Simulation summary

- KCoO3 (P63/mmc): r²SCAN unit cell volume (Z = 2) 134.3 Å³, volume per atom 13.43 Å³
- Si3C (Pmn21): GGA-PBEsol cell volume (8 atoms) 117.5 Å³